DFT results

Q: What does r2SCAN+rVV10 give for orthorhombic CuGdSrTeSe₂ (space group Cmcm, orthorhombic)?
A: The magnitude of ms(Gd) with SOC is 6.96 Bohr magnetons.